- C6H16Ag2Cl4N2 in No. 14, (001) face, Cl-terminated, with H beneath, from the bulk band edges: r2SCAN+rVV10 surface electron affinity χ 3.14 eV